Calculations on alpha-Bi2Se3 (+1.2% axial strain in the [11-20] direction) with rVV10 yield a lowest optical phonon at the zone centre (negative if imaginary) of 39.14 cm⁻¹.

Calculations on Y2RuSn2 (C2/m) with DFT (r2SCAN) yield a unscreened plasma energy of free electrons of 2.74 eV, a least unscreened plasma energy over polarisations of 1.71 eV, a lowest plasmon of 14.56 eV, a sunlight absorbed by an opaque piece of 49 %, a daylight through a 10 nm film of 31 % and a width of hyperbolic range of 0.00 eV.

Calculations on the (01-12) facet of K3HoV2O8 (P-3m1) (outermost layer O, subsurface KO, from the bulk band edges) with DFT (r2SCAN) (remark: 4f levels left out) yield a surface ionization energy of 6.80 eV.

With r2SCAN with HSE06 band edges, we obtain for fluorine replacing oxygen (FO) in BiScO3 (C2/c) (Wyckoff site 8f, x = 0.15, y = 0.03, z = 0.83, optimal growth conditions for forming this defect) a formation energy with Fermi level in mid gap of -0.27 eV.

Calculations on AlGe8As (R3m) with PBEsol-1/2 yield an excess of the least direct gap over the band gap in PBEsol-1/2 of 0.04 eV.

Calculations on Pd2PtBi2 (R-3m) with DFT (r2SCAN) yield a width of hyperbolic range of 0.00 eV and a mean interband ε2 from 800 to 2500 nm of 46.

Calculations on Ta2WMn (Pmma) with DFT (r2SCAN) yield a states at Fermi level with spin-orbit coupling of 0.50 per eV per atom and a cohesive energy with spin-orbit coupling of 6.53 eV/atom.

Calculations on TlCoF3 (Pm-3m) with r2SCAN+U yield a shear modulus of 35.2 GPa, a Young's modulus of 92.9 GPa, a Poisson ratio of 0.32, a density of 7.52 g/cm³, a hydrostatic bulk modulus of 85.3 GPa and a universal anisotropy index of 0.02.

With DFT (r2SCAN), we obtain for SrMgAu2Sn (I-4m2) a formation energy of -0.66 eV per atom.

Calculations on electrons in KErS2 (R-3m) with hybrid DFT (HSE06) yield a Seebeck coefficient at 600 K (doping 1e+18 per cm³) of -621 μV/K, a Seebeck coefficient at 600 K (doping 1e+19 per cm³) of -424 μV/K, a Seebeck coefficient at 600 K (doping 1e+20 per cm³) of -232 μV/K and a Seebeck coefficient at 600 K (doping 1e+21 per cm³) of -81 μV/K.

With r2SCAN+rVV10, we obtain for the (10-11) facet of Pr2Co2I (P63/mmc) (outermost layer Pr, subsurface Co, Co, Pr and I) an outer atoms move out from slab middle (Pr) of 0.00 Å.

Calculations on Ca3RuO5 (P4/mbm) with DFT (r2SCAN) (remark: the magnetic order is undecided) yield a magnetic moment of 0.22 μB per atom.

Calculations on NbOI3 (C2) with r2SCAN with spin–orbit coupling (remark: The undoped crystal's own electrons and holes change the coefficient by 10 μV/K or more up to 10¹⁹ per cm³ at 900 K, and the second set's often at heavier doping and lower temperature too. Those values hang on the gap, and on giving electrons and holes the same relaxation time. r2SCAN usually makes a gap too narrow. HSE06 gives these bands a gap of 1.42 eV) yield a undoped Seebeck coefficient (600 K) of 594 μV/K and a undoped Seebeck coefficient (900 K) of 434 μV/K.

With DFT (PBEsol), we obtain for ZrRhBi (F-43m) a highest zone-centre vibration of the computed cell of 199.5 cm⁻¹.

With hybrid DFT (HSE06), we obtain for Cu3Mg2SbO6 (R-3c) an electronic permittivity of 4.26, a refractive index of 2.06, a birefringence of 0.159, a reflectance below the gap of 0.120 and an electronic polarisability of 17.7 Å³ per formula unit.

With DFT (r2SCAN), we obtain for Zr2Ni2Cu2InAl (P-4m2) a states at the Fermi level per eV per atom of its element (Zr 4d) of 0.66, a states at the Fermi level per eV per atom of its element (Ni 3d) of 0.44, a states at the Fermi level per eV per atom of its element (Cu 3d) of 0.15, a states at the Fermi level per eV per atom of its element (In 5s) of 0.010, a states at the Fermi level per eV per atom of its element (In 5p) of 0.21 and a states at the Fermi level per eV per atom of its element (Al 3p) of 0.29.

With hybrid DFT (HSE06), we obtain for the (010) facet of Rh2CuAl8 (C2/m) (20.4 Å slab) a work function of 4.38 eV.

Calculations on LiGaW2O8 (P2/c) with DFT (r2SCAN) yield a mean on site force constant (Li) of 36 N/m, a mean on site force constant (Ga) of 241 N/m, a mean on site force constant (W) of 768 N/m and a mean on site force constant (O) of 273 N/m.

Calculations on HfTi2V (P4/mmm) with r2SCAN with spin–orbit coupling yield an orbital moments (spins along c, Hf) of -0.004 μB, an orbital moments (spins along c, V) of -0.026 μB and an orbital moments (spins along a, V) of -0.018 μB.

With DFT (r2SCAN), we obtain for AgGeF5 (C2/c) a bulk over shear modulus of 3.22, a longitudinal sound speed of 3.51 km/s, a transverse sound speed of 1.64 km/s, a mean sound speed of 1.85 km/s, a Debye temperature of 224 K and a minimum lattice thermal conductivity of 0.63 W/(m K).

With DFT (r2SCAN), we obtain for FeNi2Zn (P4/mmm) an elastic constant (C11) of 263 GPa, an elastic constant (C12) of 98.2 GPa, an elastic constant (C13) of 157 GPa, an elastic constant (C33) of 237 GPa, an elastic constant (C44) of 119 GPa and an elastic constant (C66) of 56.7 GPa.

Calculations on Ca4SSe3 (R-3m) with hybrid DFT (HSE06) (remark: doubtful: it includes the strain energy of another functional's geometry) yield a formation energy of -2.23 eV per atom.

Calculations on the Si (111)–ZrC interface with r2SCAN with HSE06 band edges (remark: this method failed its lab check) yield an electron barrier of 0.37 eV and a hole barrier of 0.75 eV.

With r2SCAN with HSE06 band edges, we obtain for vanadium replacing scandium in BaSc2Si3O10 (P21/m) (growth conditions giving the lowest defect formation energy) (remark: further charges may be stable) a formation energy with Fermi level at valence band top (charge +2) of -3.37 eV, a formation energy with Fermi level at valence band top (charge +1) of -1.99 eV, a formation energy with Fermi level at valence band top (charge 0) of 0.46 eV and a formation energy with Fermi level at valence band top (charge -1) of 4.94 eV.